Simulation summary

| Formula | Symmetry | Theory | Remark | Result |
|---|---|---|---|---|
| Hg2SeTe | Pmc21 | PBEsol | doubtful | cell volume 252.9 Å³; number of atoms in the cell 8; volume per atom 31.61 Å³ |
| Rb3TeH | Pm-3m, #221 | PET-OMat-S (machine-learned potential) | - | cell volume 182.5 Å³; number of atoms in the cell 5 |
| ZrSe2 | R-3m, #166 | r²SCAN+rVV10 | - | cell volume (hexagonal axes) 237.2 Å³; number of formula units Z 3 |
| Al2Y6SiS14 | P3, #143 | r2SCAN | - | cell volume (Z = 1) 482.5 Å³; volume per atom 20.98 Å³ |
| GeNbTe6 | P-1, #2 | r²SCAN+rVV10 | - | cell volume 470.2 Å³; number of atoms in the cell 16 |
| AlTi3 | Pm-3n, #223 | PET-MAD-S 1.6 (machine-learned potential) | - | cell volume 132.9 Å³; number of atoms in the cell 8 |
| Cu8Ag | I4/mmm, #139 | PBEsol | - | cell volume (Z = 2) 215.2 Å³ |
| NiK2O2 | I4/mmm, #139 | PET-OMat-S (machine-learned potential) | - | cell volume (10 atoms) 205.8 Å³ |
| ZrLu2N3 | P-3m1, #164 | mBEEF | - | cell volume (6 atoms) 77.09 Å³; volume per atom 12.85 Å³ |
| Cu3NiZr4 | P4/mmm, #123 | optB86b-vdW | - | cell volume 134.9 Å³; number of formula units Z 1 |
| H2Hg2SiO5 | Imm2, #44 | r2SCAN | - | cell volume (40 atoms) 576.5 Å³; volume per atom 14.41 Å³ |
| AlRhPt2 | Cmmm, #65 | r2SCAN | - | cell volume 115.1 Å³; number of atoms in the cell 8 |
| Co3Mg2Si | P63/mmc, #194 | r2SCAN | - | cell volume 158.6 Å³; number of atoms in the cell 12 |
| cubic spinel In2CdO4 | - | revTPSS | - | cell volume 787.9 Å³; number of atoms in the cell 56 |
| AuBa2As | R-3m, #166 | r2SCAN | - | cell volume (hexagonal axes, 12 atoms) 455.1 Å³; volume per atom 37.92 Å³ |
| In2TaTi3C2 | P3m1, #156 | r²SCAN+rVV10 | - | cell volume 119.5 Å³; number of atoms in the cell 8; volume per atom 14.94 Å³ |
| In3CuBa | Pm-3m, #221 | r2SCAN | - | cell volume (Z = 1) 139.5 Å³ |
| Ga2CuPtCa | I-4m2, #119 | PET-OMAD-S (machine-learned potential) | - | cell volume (Z = 2) 178.1 Å³ |
| Mn12Ge5 | I4/m, #87 | r2SCAN | - | cell volume 532.4 Å³; number of formula units Z 2; volume per atom 15.66 Å³ |
| Ca5Si3 | I4/mcm, #140 | r2SCAN | - | cell volume (32 atoms) 862.4 Å³; volume per atom 26.95 Å³ |
| InBSb2 | R3m | PBE | - | cell volume (hexagonal axes) 323.8 Å³; number of atoms in the cell 12 |
| PtY6Cl10 | P-1, #2 | r²SCAN+rVV10 | - | cell volume 464.4 Å³; number of formula units Z 1 |
| GaCuO2 | I-42d, #122 | r2SCAN | - | cell volume 187.6 Å³; number of formula units Z 4 |
| Sn4CdTe5 | I4/m, #87 | SOGGA | - | cell volume (20 atoms) 593.0 Å³; volume per atom 29.65 Å³ |